Formula & Symmetry & Method & Result \\
\hline
FeAgOBr$_2$ & C2/c, monoclinic & r2SCAN+U+rVV10 & conventional cell volume 944.0 Å³; number of atoms in the cell 40; volume per atom 23.60 Å³ \\
Ta2V3CN4 & I4/mmm & PBEsol & unit cell volume 189.1 Å³; number of atoms in the cell 20 \\
SnCo$_2$Ti$_2$ & R$\bar{3}$m, rhombohedral & r2SCAN & cell volume V (hexagonal axes) 217.8 Å³; number of formula units Z 3; volume per atom 14.52 Å³ \\
Co$_4$GeSi$_3$ & R3, rhombohedral & PBE & conventional cell volume (hexagonal axes) 270.1 Å³; number of atoms in the cell 24 \\
GaPSSe$_3$ & P1, triclinic & LDA & volume of the conventional unit cell (Z = 1) 140.3 Å³; volume per atom 23.38 Å³ \\
Np$_2$CaCl$_8$ & C2/m, monoclinic & r2SCAN+rVV10 & unit cell volume 579.7 Å³; number of formula units Z 2 \\
SrAsH & P2$_1$/m, monoclinic & HSE06 & volume of the conventional unit cell 134.4 Å³; number of atoms in the cell 6 \\
AlAgIrMg & F$\bar{4}$3m, cubic & HSE06 & conventional cell volume 243.2 Å³; number of atoms in the cell 16 \\